DFT results

compound; space group; method; result
Pt1 Rh4 Sn3 Sr2; P-4m2, No. 115; DFT (r2SCAN); mean atomic volume 21.4 Å3/atom
In1 Sc4; I4/m, No. 87; DFT (r2SCAN); "average Bader charge of Sc 0.65 e; average Bader charge of In -2.27 e"